Calculated properties

1. trigonal AlB₂N₃ in P3m1, at 10 GPa: HSE06+BSE refractive index at λ = 589 nm from the Bethe–Salpeter equation 2.203
2. SbOBr in P4/nmm: HSE06+BSE refractive index at λ = 589 nm from the Bethe–Salpeter equation 2.882